| Crystal | Symmetry | Method | Result |
|---|---|---|---|
| Ba2SrB6S12 | R-3 | r²SCAN | volume of the conventional unit cell (hexagonal axes) 1487 Å³; number of formula units Z 3 |
| CsSmGeSe4 | P212121 | r2SCAN0 | unit cell volume (Z = 4) 895.7 Å³; volume per atom 31.99 Å³ |
| Li2Mg2W2O9 | P3c1 | r²SCAN | cell volume V 314.7 Å³; number of atoms in the cell 30; volume per atom 10.49 Å³ |
| LaLuZrGa2 | I-4m2 | AM05 | volume of the conventional unit cell (Z = 2) 240.4 Å³; volume per atom 24.04 Å³ |
| Ti2Au | I4/mcm | PET-OMat-S (machine-learned potential) | unit cell volume (Z = 4) 214.4 Å³; volume per atom 17.87 Å³ |
| carbon (C) | Ia-3 | r²SCAN | conventional cell volume 89.47 Å³; number of atoms in the cell 16; volume per atom 5.592 Å³ |
| NaGaAsH | P63mc | SevenNet-l3i5 (machine-learned potential) | unit cell volume (Z = 2) 153.7 Å³ |
| ordered AlP0.2As0.8 | R-3m | PET-MAD-S 1.6 (machine-learned potential) | cell volume (hexagonal axes) 536.1 Å³; number of atoms in the cell 30 |
| TaNbGe | P3m1 | GGA-PBEsol | unit cell volume (3 atoms) 53.24 Å³ |
| Nb2V3W3 | Cmmm | GGA-PBEsol | unit cell volume (16 atoms) 241.9 Å³ |
| InGaNSb | Pmm2 | PBE+D3(BJ) | volume of the unit cell 85.20 Å³; number of formula units Z 1 |
| LaBiO2S | Cmcm | HSE | unit-cell volume 367.2 Å³; number of formula units Z 4; volume per atom 18.36 Å³ |
| Pt3Cu | P4/mmm | GGA-PBEsol | unit cell volume 56.58 Å³; number of atoms in the cell 4 |
| ZrNi4Ag | F-43m | r²SCAN | unit cell volume 311.8 Å³; number of atoms in the cell 24; volume per atom 12.99 Å³ |
| Zr3CuN | Cmcm | BEEF-vdW | unit cell volume 336.2 Å³; number of formula units Z 4 |
| MoO(PO4) | P4/n | r2SCAN+U | unit cell volume 164.4 Å³; number of atoms in the cell 14 |